DFT results

Formula	Symmetry	System	Theory	Maximum p-type power factor (direction-averaged, from a model fitted to full matrix elements) [μW/(cm K²)]
Cs3Au3As2	R-3m	-	a model fitted to full electron-phonon transport (PBEsol, on bands fitted to HSE06's, with spin-orbit coupling)	2.5
InAl3P4	P-43m	carriers: holes	a model fitted to full electron-phonon transport (PBEsol, on bands fitted to HSE06's, with spin-orbit coupling)	22